First-principles data

Pb3CdSeTe3 in Amm2, orthorhombic; PET-OMAD-S (machine-learned potential); volume of the conventional unit cell (16 atoms): 502.5 Å³
NaAuTe2 in P2_1/c, monoclinic; r2SCAN+rVV10; volume of the unit cell (16 atoms): 464.5 Å³
NiV2S4 in C2/m; DFT-PBEsol; volume of the conventional unit cell: 196.5 Å³; number of atoms in the cell: 14; volume per atom: 14.03 Å³
L21 Ni2ZnGe; DFT (LDA); conventional cell volume: 183.0 Å³; number of atoms in the cell: 16; volume per atom: 11.43 Å³
Bi2HgTe3 in P-3m1, trigonal; r2SCAN+rVV10; volume of the conventional unit cell: 198.7 Å³; number of formula units Z: 1
MnFePtNi in P4mm; DFT-r2SCAN (remark: not the ground state); unit cell volume (Z = 1): 53.68 Å³
Co (cobalt metal) in Fm-3m, cubic; DFT-PBEsol; unit-cell volume: 41.51 Å³; number of atoms in the cell: 4
Li2Co2GeS5 in C2, monoclinic; DFT-PBEsol; unit-cell volume: 363.6 Å³; number of formula units Z: 2; volume per atom: 18.18 Å³
Ca6SnSiNF in F-43m, cubic; DFT-HSE06; unit cell volume: 911.1 Å³; number of formula units Z: 4
Cu3AgHg2Sn2Te8 in C2; PET-MAD-S 1.6 (machine-learned potential); unit cell volume (Z = 2): 1001 Å³
Cs3FeO4 in I4/mmm, tetragonal; MACE-MPA-0 (machine-learned potential); unit cell volume (16 atoms): 370.0 Å³; volume per atom: 23.12 Å³
CdZn2Se2S in Cc, monoclinic; DFT-PBEsol; unit-cell volume: 552.6 Å³; number of formula units Z: 4
CdCrF4 in I4/mcm, tetragonal; DFT-PBE; cell volume: 320.9 Å³; number of atoms in the cell: 24
SrCrFeP2 in I-4m2; DFT-PBEsol; conventional cell volume (10 atoms): 165.5 Å³
CaSnHf2O6 in Amm2, orthorhombic; DFT-r2SCAN; unit cell volume: 270.5 Å³; number of formula units Z: 2
SrBi2SnO6 in R3; MACE-MPA-0 (machine-learned potential); unit cell volume (hexagonal axes): 482.8 Å³; number of formula units Z: 3; volume per atom: 16.09 Å³